Computed values

1. triclinic Hg₂TaOF₅ [P1, #1]: r2SCAN+rVV10 conventional cell volume 149.0 Å³, number of atoms in the cell 9